According to r2SCAN, ZrAl2NiN4 [No. 7] has a unit cell volume (Z = 10) of 866.4 Å³.
At the r2SCAN level, BiY3O7 [No. 63] shows a unit cell volume (Z = 4) of 608.1 Å³.